Computed values

| Compound | Symmetry | Method | Result |
|---|---|---|---|
| K4LiCuAsSb | Cm | DFT-r2SCAN | unit cell volume 500.4 Å³; number of atoms in the cell 16 |
| Hg3Sb2 | Pn-3m | DFT-PBEsol | unit cell volume (Z = 2) 308.4 Å³; volume per atom 30.84 Å³ |
| Ca5Sb2Te2 | Cmce | DFT-r2SCAN | unit cell volume 1136 Å³; number of formula units Z 4 |
| ordered In0.6Ga0.4P0.8As0.2 | R3m | GFN1-xTB (tight binding) | unit cell volume (hexagonal axes) 739.6 Å³; number of atoms in the cell 30 |